Computed values

1. intermetallic Ca2Au12Zn5 (space group R-3m): r2SCAN ⟨q_Bader⟩(Ca) 1.52 e, ⟨q_Bader⟩(Au) -0.46 e, ⟨q_Bader⟩(Zn) 0.49 e
2. strontium lanthanum selenide SrLa5Se8 (space group I-4): r2SCAN+rVV10 ⟨q_Bader⟩(Sr) 1.48 e, ⟨q_Bader⟩(La) 1.77 e, ⟨q_Bader⟩(Se) -1.29 e
3. K8Au6O (space group R-3): r2SCAN ⟨q_Bader⟩(K) 0.78 e, ⟨q_Bader⟩(Au) -0.80 e, ⟨q_Bader⟩(O) -1.47 e
4. intermetallic Rh3PdZn4 (space group I4/mmm): r2SCAN ⟨q_Bader⟩(Rh) -0.48 e, ⟨q_Bader⟩(Pd) -0.44 e, ⟨q_Bader⟩(Zn) 0.47 e